DFT results

With r2SCAN+rVV10, we obtain for BaCa2SbP in P4mm an electron effective mass m* of 0.53 m0.